With r2SCAN meta-GGA, we obtain for Mg17AgZn11 in Cm, monoclinic an average Bader volume per Mg atom of 7.8 Å3, an average Bader volume per Ag atom of 38.1 Å3 and an average Bader volume per Zn atom of 32.6 Å3.

With r2SCAN+rVV10, we obtain for Na2SnTeS4 in I-4 a hull distance of 77 meV per atom, an atomisation energy per atom of 3.29 eV/atom, a ρ_calc of 3.61 g/cm³ and a formation energy E_f calculated with spin–orbit coupling (SOC) of -0.721 eV/atom.

Calculations on Sr3Al2TaO9 in P-3m1, trigonal with r2SCAN meta-GGA (remark: metallic, and in good metals electrons carry most of the heat) yield a B/G of 1.65, a longitudinal speed of sound of 7.27 km s⁻¹, a shear-wave speed cs of 4.20 km s⁻¹, a Debye-averaged speed of sound of 4.67 km s⁻¹, a θD of 615 K and a minimum lattice thermal conductivity of 1.7 W/m-K.

With r2SCAN+rVV10, we obtain for CaAg2SiTe4 in I222, orthorhombic an imaginary part of the interband dielectric function at 0.5 eV of 0.68, an imaginary part of the interband dielectric function at 0.75 eV of 0.46, an imaginary part of the interband dielectric function at 1 eV of 0.49, an imaginary part of the interband dielectric function at 1.25 eV of 0.66, an imaginary part of the interband dielectric function at 1.5 eV of 1.0 and an imaginary part of the interband dielectric function at 2 eV of 3.8.